Calculated properties

Crystal; Space group; Case; measured; Functional; Remark; Result
orthorhombic Ti2Te (100); Pnma; -; -; DFT-PBEsol; -; electron work function 3.97 eV
rhombohedral Zn2Au2Pd; R-3m; -; -; DFT (r2SCAN); -; electron-phonon resistivity at 300 K 9.1 μΩ cm
rhombohedral Hg4Cd3Se2Te5; R3m; -; -; SevenNet-0 (machine-learned potential); -; lowest zone-center optical phonon frequency (negative if imaginary) 12.50 cm-1
cubic Ca3PI3; I4132; -; -; r²SCAN+rVV10; -; "hull distance 0.0 meV/atom; cohesive energy 3.84 eV atom⁻¹; D_calc 3.83 g cm⁻³; formation enthalpy with spin-orbit coupling -1.745 eV atom⁻¹"
monoclinic Al4ZnO7; C2/c; 300 K; -; DFT (r2SCAN); -; "lattice thermal conductivity (kL) 4.4 W m⁻¹ K⁻¹; isotopically pure κph 4.4 W m⁻¹ K⁻¹; lattice contribution to the thermal conductivity with 100 nm grains 3.1 W m⁻¹ K⁻¹; thermal diffusivity due to phonons 1.8 mm²/s; heat capacity at constant volume (Cv) 2.42 MJ/(m³ K); anharmonic phonon linewidth as a percentage of phonon frequency (weighted by heat capacity) 3.7"
tetragonal cadmium tin arsenide; P-4m2; -; CdSnAs2 (chalcopyrite, I-42d): band gap = 0.26 eV (0 K); HSEsol; -; computed bandgap energy 0.00 eV
hexagonal indium manganite; P63cm; -; -; r²SCAN+U; -; "max. phonon frequency 732 cm-1; average phonon frequency ⟨ω⟩ 347 cm-1; Debye characteristic temperature from the first moment of the phonon spectrum 666 K; largest gap in the phonon spectrum 0 cm-1; ZPVE 64.6 meV/atom; isochoric specific heat capacity (298 K) 0.444 J/(g K)"
wurtzite aluminum nitride; -; defect pair of an Al-site vacancy and a substitutional Be impurity at the Al site; -; hybrid DFT (HSE06); "Be_Al–v_Al(+2) can rearrange into a lower defect; the host may rearrange around Be_Al–v_Al(+2); Be_Al–v_Al can rearrange into a lower defect; shallow levels aren't counted"; highest thermodynamically stable charge state 2 e
orthorhombic cobalt niobate (010); Pbcn; top layer 6 O, then Co, from the bulk band edges; -; hybrid DFT (HSE06); -; surface electron affinity (EA) 4.32 eV
KLi6TaO6; R-3m; -; -; r²SCAN shifted to the HSE06 gap; -; "n∞ 1.78; electronic part of the relative permittivity (εel) 3.16; real refractive index (589 nm) 1.80; Δn (long-wavelength limit) 0.035; 589 nm birefringence 0.038; V-number 44"
monoclinic Ir5Ta; C2/m; -; -; SOGGA; -; density of electronic states g(E) within roughly 0.2 eV on either side of the Fermi level 0.858 states/eV per atom
orthorhombic FeK2O3; Pbcn; -; -; r²SCAN+U; -; E_form -1.61 eV atom⁻¹
HgMnI2; R-3m; -; -; r²SCAN+U+rVV10 shifted to the HSE06 gap; -; "threshold energy for direct absorption of 1 per micrometer 3.08 eV; computed absorption onset relative to the band gap 0.27 eV; threshold energy for direct absorption of 10 per micrometer 3.61 eV; direct optical absorption coefficient α at λ = 589 nm 0.00 per μm; ideal solar cell efficiency η (thickness L = 0.5 μm, direct absorption) 3.0 %"
monoclinic Zn3PbTeSeS2; Pm; -; -; DFT (LDA); -; E_form -0.52 eV atom⁻¹
orthorhombic Ba3SeS2; Immm; n-type conduction; -; HSE06 + spin-orbit coupling; -; "Seebeck coefficient at 900 K and a carrier concentration of 1e+18 cm⁻³ -640 μV K⁻¹; Seebeck coefficient at 900 K and a carrier concentration of 1e+19 cm⁻³ -442 μV K⁻¹; Seebeck coefficient at 900 K and a carrier concentration of 1e+20 cm⁻³ -248 μV K⁻¹; Seebeck coefficient at 900 K and a carrier concentration of 1e+21 cm⁻³ -89 μV K⁻¹"
orthorhombic SnZnBaS4; Fdd2; substitutional Al impurity at the Sn site, 16b position, fractional coordinates 0.07, 0.38, 0.29, optimal growth conditions for forming the defect; -; r²SCAN+rVV10 with HSE06 band edges; further charges may be stable; "ΔEf(q = +1) with the Fermi energy at the VBM 0.56 eV; ΔEf(q = -1) with the Fermi energy at the VBM 2.02 eV"
trigonal VMoCr2N4; P3m1; -; -; DFT-PBEsol; without LO-TO splitting; ω_max(Γ) 639 cm-1
2H-tin disulfide; -; S-on-Sn antisite; -; DD-RSH-CAM; further charges may be stable; "(+/0) CTL above the VBM 0.54 eV; (+/0) CTL below the CBM 2.26 eV"
AsP; P2/m; -; -; r²SCAN+rVV10; -; "occupation n_4s per As atom 1.7; occupied As 4s band center relative to the Fermi level -10.75 eV; occupation n_4p per As atom 3.2; occupied As 4p band center relative to the Fermi level -3.92 eV; occupation n_3p per P atom 3.3; occupied P 3p band center relative to the Fermi level -4.11 eV"
orthorhombic Cd3Au10Y4; Cmce; -; -; DFT (r2SCAN); -; computed bandgap energy 0.00 eV
cubic Al2Pd; Fm-3m; applied [110]–[001] shear of +2.25%; -; DFT-PBEsol; -; lowest zone-center optical phonon frequency (negative if imaginary) 239.0 cm-1
monoclinic Ga3CuTi3; C2/m; -; -; DFT (r2SCAN); -; 46 component of the elastic stiffness tensor in Voigt notation 1.0 GPa
monoclinic barium indate; C2/m; -; -; DFT (r2SCAN); -; "lowest zone-center optical phonon frequency (negative if imaginary) 83.87 cm-1; lattice thermal conductivity at 300 K, averaged over x, y and z 2.984 W m⁻¹ K⁻¹; orientation-averaged phonon thermal conductivity at 300 K for isotopically pure material 2.987 W m⁻¹ K⁻¹"
monoclinic MoTlK2Cl8; P2/m; -; -; hybrid DFT (HSE06); -; computed direct band gap 1.75 eV